Simulation summary

[r2SCAN+rVV10] Th2PdSi3 (No. 69), (100) surface: surface energy = 1.67 J/m²
[DFT (r2SCAN)] SrMgCuZn2 (No. 44): bulk resistivity times mean free path along the axis where the product is largest = 13.3 ×10⁻¹⁶ Ω m²
[r2SCAN+rVV10] Ba6Bi2AsP (No. 14): magnitude of the As quadrupole coupling constant = 26.6 MHz, highest As NQR frequency = 13.9 MHz, EFG tensor eigenvalue Vzz for P = 1.36 ×10²¹ V/m², ηQ(P) = 0.55
[r2SCAN+U] K2FeF5·H2O (No. 15): hole effective mass at 2° from the a axis = 22 m0, hole mass along the b-axis = 34 m0
[r2SCAN with HSE06 band edges] Cu4Zr7S16 (No. 160), Nb at the Zr position, site 9b at 0.16 0.84 0.39, in the growth that favours it most: formation energy (charge +1, Fermi level at VBM) = -0.12 eV, formation energy (charge 0, Fermi level at VBM) = 0.83 eV, formation energy (charge -1, Fermi level at VBM) = 2.04 eV
[DFT (r2SCAN)] Ge2SiO6 (No. 15): low-frequency dielectric constant = 4.7
[r2SCAN with HSE06 band edges] Bi3In5S12 (No. 12), H interstitial, in the growth that favours it most (remark: further charges may be stable): formation energy (charge +1, Fermi level at VBM) = -0.72 eV, formation energy (charge -1, Fermi level at VBM) = 3.45 eV
[hybrid DFT (HSE06)] ZrNiZnAl (P-3m1) (remark: without LO-TO splitting): top zone-centre optical mode = 320 1/cm
[r2SCAN + SOC] CaFeRhC2 (No. 119): Fe orbital moment for magnetization along the b axis = 0.052 μ_B
[DFT (r2SCAN)] GdLu7O12 (No. 24), at 600 K: median mean free path of heat-carrying phonons = 64 nm, median heat-carrier speed = 2.6 km/s, median heat-carrier lifetime = 22 ps
[r2SCAN+rVV10] non-crystalline HfO2–ZrO2 (55 mol% HfO2, 45 mol% ZrO2) (remark: a learned potential made the glass): harmonic vibrational heat capacity per unit mass at 100 K = 0.134 kJ/(kg K), harmonic vibrational heat capacity per unit mass at 150 K = 0.204 kJ/(kg K), harmonic vibrational heat capacity per unit mass at 200 K = 0.260 kJ/(kg K), harmonic vibrational heat capacity per unit mass at 250 K = 0.301 kJ/(kg K), harmonic vibrational heat capacity per unit mass at 300 K = 0.331 kJ/(kg K), harmonic vibrational heat capacity per unit mass at 400 K = 0.369 kJ/(kg K)
[r2SCAN+rVV10 with HSE06 band edges] In3AlSb4 (No. 215), Sb-on-In antisite (remark: further charges may be stable): transition level ε(+1/+2) measured from the VBM = 0.30 eV, transition level ε(+1/+2) measured down from the CBM = 0.54 eV, transition level ε(0/+1) measured from the VBM = 0.65 eV, transition level ε(0/+1) measured down from the CBM = 0.19 eV
[DFT (r2SCAN)] amorphous Hf2Si2O5N2, Cl on O's site, mean over sites (remark: the same calculation in HSE06 failed its lab check in oxides; a learned potential made the glass): transition level ε(0/+1) measured from the VBM = 2.74 eV, transition level ε(-1/0) measured from the VBM = 2.24 eV, transition level ε(-1/+1) measured from the VBM = 2.44 eV
[hybrid DFT (HSE06)] α-Fe2O3 (R-3c): calculated bandgap energy = 3.43 eV; vs measured: band gap = 2.3 eV (approximate)
[DFT (r2SCAN)] Sr2Pd4Zn3Sn (No. 115): reflectivity (450 nm) = 52 %, reflectivity (550 nm) = 65 %, reflectivity (633 nm) = 66 %, reflectivity (650 nm) = 67 %
[DFT (LDA)] Ge3Cl2Br4 (P-3m1), +2.4% biaxial strain in the (0001) plane: electron effective mass m* = 0.46 m0
[DFT (r2SCAN)] Sr4Ti3Nb2O15 (R-3m): formation energy from the elements = -3.30 eV atom⁻¹
[DFT (r2SCAN)] Zr2SbAs (No. 194): reflectivity (450 nm) = 47 %, reflectivity (550 nm) = 47 %, reflectivity (633 nm) = 47 %, reflectivity (650 nm) = 47 %
[DFT (r2SCAN)] TiMnFeAl (No. 216) (remark: doubtful): atomic volume = 13.8 Å³ per atom
[hybrid DFT (HSE06)] SrLaAsSe (R3m), As 3d5/2 core level: electron binding energy with the valence band edge Ev taken as zero = 38.34 eV
[r2SCAN+rVV10] Cs2SiAs2 (No. 72), (010) surface, terminated by Cs over As: outward relaxation of surface Cs atoms relative to the slab center = 0.05 angstrom
[SevenNet-l3i5 (machine-learned potential)] LuSc2S4 (C2/m): incompressibility = 58 GPa
[DFT (r2SCAN)] Ba2BiPdO6 (No. 12): elastic tensor component C11 = 115 GPa, elastic tensor component C12 = 63.5 GPa, elastic tensor component C13 = 58.3 GPa, elastic tensor component C22 = 184 GPa, elastic tensor component C23 = 89.8 GPa, elastic tensor component C33 = 212 GPa
[DFT (r2SCAN)] NbFeCoIr (No. 47): Fe–Ir nearest-neighbor distance = 2.64 angstrom, Nb–Co nearest-neighbor distance = 2.64 angstrom
[DFT (r2SCAN)] CaAg2GeSi (I4mm): unit-cell parameter a = 4.282 angstrom, length of lattice vector c = 10.73 angstrom
[DFT (r2SCAN)] C40 TaSi2, yttrium dissolved at low concentration (remark: it replaces Ta; with a chemical potential of -1.38 eV for the replaced atom): ΔH_sol (elemental solute reference) = 0.31 eV
[hybrid DFT (HSE06)] PbSnS2 (No. 14), Al at the Pb position, 1 in 8: calculated largest gap near EF = 0.650 eV, calculated HOMO-LUMO energy gap ΔEHL = 0.538 eV, total magnetic moment per cell = 1 μ_B, maximum site-projected spin moment = 0.217 μ_B; vs measured: undoped PbSnS2 (Pnma): optical gap = 1.05 eV
[DFT (LDA)] LuZrSbO6 (No. 149) (remark: doubtful: it includes the strain energy of another functional's geometry): formation energy from the elements = -2.99 eV atom⁻¹
[DFT (r2SCAN)] Y2Zn6Ge3 (No. 189): atomic volume = 17.8 Å³ per atom
[DFT (r2SCAN)] AgAsS2 (No. 4): electron density-of-states effective mass = 0.53 m0, effective density of states for electrons at T = 300 K = 9.7e+18 cm⁻³, energy separation to the next conduction band = 0.85 eV, hole mass = 0.69 m0, mdh* = 1.5 m0, effective valence band density of states (300 K) = 4.6e+19 cm⁻³
[hybrid DFT (HSE06)] Ba2GdUO6 (No. 12): magnitude of the largest Gd magnetic moment within atomic spheres = 6.86 μ_B, magnitude of the largest U magnetic moment within atomic spheres = 0.88 μ_B
[DFT (r2SCAN)] Sr2Pt2Zn15 (No. 166): plasma energy = 3.91 eV, rms band velocity at the Fermi level = 6.10 ×10⁵ m/s, ρ0λ product = 21.0 ×10⁻¹⁶ Ω m², minimum plasma energy ħω_p = 3.51 eV, plasma frequency along the direction where it is highest = 4.62 eV, electrical resistivity times electron mean free path (ρ·λ) for transport along the best axis = 15.8 ×10⁻¹⁶ Ω m²